According to r2SCAN+U, B1 Fe1 O4 Pb1 in #62 has a vibrational contribution to the entropy at 50 K of 14.7 J/(mol K), a vibrational contribution to the entropy at 100 K of 42.0 J/(mol K), a vibrational contribution to the entropy at 200 K of 94.5 J/(mol K), a vibrational contribution to the entropy at 298 K of 138.6 J/(mol K), a vibrational contribution to the entropy at 600 K of 235.9 J/(mol K) and a vibrational contribution to the entropy at 1000 K of 317.8 J/(mol K).
At the r²SCAN level, Ni2CuZn9 in P-1 shows a convex hull distance ΔE_hull of 76 meV atom⁻¹, a cohesive energy Ec of 2.31 eV per atom, a total density of states (TDOS) at EF of 0.24 per eV per atom, a γ_band of 6.8 mJ/(mol K²) and a density ρ of 8.26 g cm⁻³.